With HSE06 hybrid DFT, we obtain for a N-for-O substitution in a-O<sub>66.67</sub>Hf<sub>16.67</sub>Si<sub>16.67</sub> (mean value for the sites sampled) (remark: this method missed its lab check; a learned potential made the glass) an unrelaxed charge transition level from E<sub>VBM</sub>, 0 → -1 in the 0 geometry of 3.85 eV, an unrelaxed charge transition level, energy below E<sub>CBM</sub>, 0 → -1 in the 0 geometry of 2.09 eV, an unrelaxed charge transition level from E<sub>VBM</sub>, -1 → 0 in the -1 geometry of 0.77 eV and an unrelaxed charge transition level, energy below E<sub>CBM</sub>, -1 → 0 in the -1 geometry of 5.17 eV.
With r2SCAN+rVV10, we obtain for tetragonal BaHI (P4/nmm) an effective mass of electrons of 0.48 m0.
With r2SCAN meta-GGA, we obtain for β-Zr<sub>2</sub>N<sub>2</sub>S an effective mass of electrons of 0.44 m0.
With r2SCAN meta-GGA, we obtain for B migration by the vacancy mechanism in AlN (P63mc) (wurtzite, on Al's site, paired with a vacancy of Al, charge -3) a 2D migration barrier in the (0 0 1) plane of 1.95 eV, a maximum saddle-point energy of jumps in which the solute moves of 1.54 eV and an upper-bound estimate of the three-dimensional migration energy barrier of 2.23 eV.
Calculations on ScGa4N5 (I-4m2) with DFT (PBEsol) yield a computed lowest direct band-gap energy E<sub>dir</sub> of 1.989 eV.
Calculations on rhombohedral Cs<sub>2</sub>N<sub>2</sub>Te (R-3m) with r2SCAN + spin-orbit coupling yield a r²SCAN bandgap including SOC of 1.38 eV.
With r2SCAN with HSE06 band edges, we obtain for a H self-interstitial in monoclinic Cd(HF)(AsF<sub>6</sub>)<sub>2</sub> (P2<sub>1</sub>/c) (at the defect's most favorable μ limit) a midgap formation energy of -0.11 eV.
Calculations on tetragonal CrNb<sub>5</sub>O<sub>4</sub> (P4/mmm) (double counting: following, bands: pbesol, kelvin: 600) with PBEsol+DMFT at 600 K yield a relative DMFT spectral weight of the magnetic ions at the poorer gap edge (taken as 0 for no gap or a gap set by a wide band) of 0.00 %.
Calculations on a Zr self-interstitial in rhombohedral BaZrO<sub>3</sub> (R-3c) with r2SCAN with HSE06 band edges yield a (4+/3+) level relative to the valence band maximum of 3.57 eV, a (4+/3+) level's depth below the conduction band minimum of 1.14 eV, a (3+/+) level relative to the valence band maximum of 3.98 eV, a (3+/+) level's depth below the conduction band minimum of 0.72 eV and a (+/0) level relative to the valence band maximum of 4.12 eV.
With r2SCAN meta-GGA, we obtain for WRu2Zn (Fm-3m) a density of states at the Fermi level with spin-orbit coupling of 0.12 per eV per atom and an E<sub>coh</sub> (SOC) of 5.49 eV per atom.
With r2SCAN meta-GGA, we obtain for monoclinic K<sub>2</sub>LiF<sub>4</sub> (C2/m) a computed E<sub>gap</sub> of 0.00 eV.
Calculations on orthorhombic Ta<sub>3</sub>V (Cmcm) with HISS yield a density of states within about 0.2 eV of the Fermi energy of 1.090 states/eV per atom.
With PET-OMAD-S (machine-learned potential), we obtain for tetragonal YVS<sub>4</sub> (I4<sub>1</sub>/a) a minimum optical phonon frequency ω<sub>min</sub> at the Γ point (imaginary modes negative) of 60.62 cm⁻¹.
Calculations on Ca5Mg4In4 (I4/m) with r2SCAN meta-GGA yield a density of states at the Fermi energy of 0.57 per eV per atom.
Calculations on an O-for-N substitution in hexagonal MgCN<sub>2</sub> (P6<sub>3</sub>/mmc) with r2SCAN with HSE06 band edges yield a number of unpaired electrons in the +1 charge state of 0.00, a number of unpaired electrons in the 0 charge state of 1 and a number of unpaired electrons in the -1 charge state of 0.00.
With r2SCAN with HSE06 band edges, we obtain for MgTi on amorphous Al2O3 (remark: a learned potential made the glass; doubtful) a barrier height Φ<sub>Bp</sub> of 4.95 eV.
With r2SCAN meta-GGA, we obtain for a (1 1 0)-oriented cubic Ba<sub>2</sub>AlNbO<sub>6</sub> surface (Fm-3m) (remark: may be polar) a specific surface energy of 3.28 J/m^2.
Calculations on rhombohedral La<sub>2</sub>ZrNi<sub>9</sub> (R-3m) with r2SCAN meta-GGA yield an unscreened Drude plasma energy of 2.52 eV, a position of the lowest plasmon resonance of 11.02 eV, a plasmonic quality factor −ε<sub>1</sub>/ε<sub>2</sub> at 633 nm of 0.17, a percentage of solar radiation absorbed by an opaque slab of 38 %, a daylight transmittance of a 10 nm film of 20 % and a width of the hyperbolic frequency range of 0.00 eV.
With r2SCAN meta-GGA, we obtain for La2AgP2O (C2/m) an elastic constant C<sub>11</sub> of 113 GPa, an elastic constant C<sub>12</sub> of 59.2 GPa, an elastic constant C<sub>13</sub> of 38.9 GPa, an elastic constant C<sub>22</sub> of 177 GPa, an elastic constant C<sub>23</sub> of 63.8 GPa and an elastic constant C<sub>33</sub> of 169 GPa.
With r2SCAN shifted to the HSE06 gap, we obtain for monoclinic Y<sub>5</sub>BiP<sub>6</sub> (C2/m) a static refractive index n(0) of 3.70, an ε<sub>∞</sub> of 13.7, a RI at 589 nm of 4.52, a Δn (long-wavelength limit) of 0.013, a birefringence at 589 nm of 0.042 and a direct-transition absorption onset at α = 1 × 10⁴ cm⁻¹ of 1.36 eV.
With r2SCAN+rVV10, we obtain for tetragonal Cd<sub>2</sub>TeSe (P-4m2) a sum of the 0 K compliance matrix elements S<sub>11</sub> and S<sub>12</sub> of 25.5 1/TPa, a compliance coefficient S13 (0 K) of -18.8 1/TPa and a compliance coefficient S33 (0 K) of 45.3 1/TPa.
With r2SCAN + spin-orbit coupling, we obtain for conduction electrons in cubic ThRu<sub>4</sub>P<sub>12</sub> (Im-3) (remark: The undoped crystal's own electrons and holes change the coefficient by 10 μV/K or more up to 10¹⁹ per cm³ at 300 K, up to 10²⁰ at 600 K and up to 10²⁰ at 900 K, and the second set's often at heavier doping and lower temperature too. Those values, of which some even have their sign reversed, hang on the gap, and on giving electrons and holes the same relaxation time. r2SCAN usually makes a gap too narrow. HSE06 gives these bands a gap of 0.37 eV) a peak τ-scaled power factor σS²/τ at 300 K of 41 ×10¹⁰ W/(m K² s), a peak τ-scaled power factor σS²/τ at 600 K of 61 ×10¹⁰ W/(m K² s) and a peak τ-scaled power factor σS²/τ at 900 K of 73 ×10¹⁰ W/(m K² s).
Calculations on Ru2ZrGa (P4/mmm) with r2SCAN meta-GGA yield a Ga 4p electron count per atom (filled states) of 2.2 and a barycentre of the filled part of the Ga 4p band referenced to the Fermi energy of -3.14 eV.
Calculations on monoclinic Rb<sub>3</sub>K<sub>2</sub>TlBr<sub>6</sub> (C2/m) with r2SCAN+rVV10 yield a band-gap shift per unit pressure of -28.2 meV/GPa, a computed slope of E<sub>g</sub> versus the natural logarithm of volume of 0.49 eV, a computed change in the smallest direct energy gap per unit volumetric strain of 0.49 eV and a B of 17.3 GPa.